Simulation summary

[hybrid DFT (HSE06)] Au1 I4 Na1 O12 (space group P1), Mo_{I} (site 2 of 4), 1 in 8: energy of substitution = -5.36 eV
[DFT-PBEsol] Cd3 Hg4 Te7 (space group Cm), Sb_{Hg} (site 2 of 4), 1 in 8 (remark: doubtful): energy of substitution = 1.56 eV
[mBEEF] Ag3In4Sn (space group P3m1), Sb substituting for Sn, 1 in 4 (remark: doubtful: it includes the strain energy of another functional's geometry): energy of substitution = 0.08 eV
[r²SCAN-L] N3 Ta2 W1 (space group P3), Ti_{W}, 1 in 6 (remark: doubtful: it includes the strain energy of another functional's geometry): energy of substitution = -4.57 eV
[PET-OMat-S+D3(BJ) (machine-learned potential)] InAl2As2Sb (space group P3m1), S substituting for As (site 3 of 4), 1 in 12: energy of substitution = -0.04 eV
[SevenNet-l3i5 (machine-learned potential)] Cu1 Sb3 Zr2 (space group P-4m2), As_{Sb} (8-fold site), 1 in 12: energy of substitution = -0.30 eV